Simulation summary

## monoclinic Ni2MgO4 (space group Cm)
r²SCAN+U results
mean Bader charge (Mg): 1.75 e
mean Bader charge (Ni): 1.46 e
mean Bader charge (O): -1.16 e

## orthorhombic Mo2NbGe6 (space group C222)
r2SCAN results
mean Bader charge (Nb): 0.95 e
mean Bader charge (Mo): 0.41 e
mean Bader charge (Ge): -0.30 e

## YMgGa (space group P63/mmc)
r2SCAN results
mean Bader charge (Y): 1.39 e
mean Bader charge (Mg): 1.29 e
mean Bader charge (Ga): -2.67 e

## orthorhombic In2Ca3P4 (space group Pnnm)
r2SCAN results
mean Bader charge (Ca): 1.46 e
mean Bader charge (In): 0.83 e
mean Bader charge (P): -1.51 e

## Sc2ZrCo (space group Pnma)
r2SCAN results
mean Bader charge (Sc): 1.26 e
mean Bader charge (Zr): 0.16 e
mean Bader charge (Co): -2.69 e

## monoclinic GdSrLiS3 (space group C2/m)
r2SCAN results
mean Bader charge (Li): 0.90 e
mean Bader charge (Sr): 1.55 e
mean Bader charge (Gd): 1.92 e
mean Bader charge (S): -1.46 e

## orthorhombic CuZr3C (space group Cmcm)
r2SCAN results
mean Bader charge (Zr): 1.35 e
mean Bader charge (Cu): -1.78 e
mean Bader charge (C): -2.27 e

## orthorhombic MgSrBaAsP (space group Cmc21)
r²SCAN+rVV10 results
mean Bader charge (Ba): 1.34 e
mean Bader charge (Sr): 1.37 e
mean Bader charge (Mg): 1.55 e
mean Bader charge (As): -2.12 e
mean Bader charge (P): -2.15 e

## rhombohedral Ag3KRb2P2 (space group R-3m)
r²SCAN+rVV10 results
mean Bader charge (Rb): 0.73 e
mean Bader charge (K): 0.81 e
mean Bader charge (Ag): -0.10 e
mean Bader charge (P): -0.99 e

## BiCdS2Br (space group C2/m)
r2SCAN results
mean Bader charge (Bi): 1.37 e
mean Bader charge (Cd): 1.05 e
mean Bader charge (S): -0.90 e
mean Bader charge (Br): -0.62 e

## monoclinic PaCe2Cs2S6 (space group C2/m)
r²SCAN+rVV10 results
mean Bader charge (Cs): 0.82 e
mean Bader charge (Ce): 1.88 e
mean Bader charge (Pa): 2.25 e
mean Bader charge (S): -1.27 e

## orthorhombic CuLa2RbSe4 (space group Cmcm)
r²SCAN+rVV10 results
mean Bader charge (Rb): 0.81 e
mean Bader charge (La): 1.82 e
mean Bader charge (Cu): 0.34 e
mean Bader charge (Se): -1.20 e

## tetragonal AlCo4 (space group I4/m)
r2SCAN results
mean Bader charge (Co): -0.47 e
mean Bader charge (Al): 1.89 e

## monoclinic AlSr5I5 (space group C2/m)
r²SCAN+rVV10 results
mean Bader charge (Sr): 1.40 e
mean Bader charge (Al): -2.62 e
mean Bader charge (I): -0.87 e

## orthorhombic AuSr2Te (space group Cmcm)
r²SCAN+rVV10 results
mean Bader charge (Sr): 1.42 e
mean Bader charge (Au): -1.35 e
mean Bader charge (Te): -1.49 e

## monoclinic C15H16N2O (space group Cc)
r²SCAN+rVV10 results
mean Bader charge (C): 0.19 e
mean Bader charge (H): 0.07 e
mean Bader charge (O): -1.28 e
mean Bader charge (N): -1.32 e